Q: What does GGA-PBEsol give for NaIBr6 [#148]?
A: The cell volume (hexagonal axes, Z = 3) is 768.4 Å³.

Task: estimate the rev-vdW-DF2 result for ordered SnSe0.5Te0.5 [#31].
Answer: cell volume 239.3 Å³ and number of atoms in the cell 8

Task: estimate the r2SCAN meta-GGA result for VGaO2 [R-3m].
Answer: cell volume (hexagonal axes, 12 atoms) 131.8 Å³

Task: estimate the r2SCAN+rVV10 result for Ti2CF2 [P-3m1].
Answer: cell volume 55.50 Å³, number of atoms in the cell 5 and volume per atom 11.10 Å³

Task: estimate the r2SCAN meta-GGA result for MoNb4N3 [#107].
Answer: cell volume (16 atoms) 197.8 Å³

Q: What does GGA-PBEsol give for AuCu2GaTe4 [Amm2]?
A: The cell volume (16 atoms) is 426.3 Å³ and the volume per atom is 26.64 Å³.

Q: What does PET-OMat-S (machine-learned potential) give for InScLa2N [#123]?
A: The cell volume (5 atoms) is 121.3 Å³ and the volume per atom is 24.26 Å³.

Q: What does MACE-MPA-0 (machine-learned potential) give for Mg2SeTe [#122]?
A: The cell volume is 485.6 Å³ and the number of formula units Z is 4.

Q: What does GGA-PBEsol give for Pb4Li4YGdCa2 [#12]?
A: The cell volume is 586.7 Å³ and the number of formula units Z is 2.

Task: estimate the GGA-PBEsol result for Zr2VC2N [I4/mmm].
Answer: cell volume (Z = 2) 136.9 Å³ and volume per atom 11.41 Å³

Q: What does r2SCAN meta-GGA give for ZnAl2SnAs4 [I-4]?
A: The cell volume is 384.3 Å³ and the number of atoms in the cell is 16.

Q: What does GGA-PBEsol give for Al2ScIn3N6 [C2]?
A: The cell volume is 264.4 Å³, the number of formula units Z is 2 and the volume per atom is 11.02 Å³.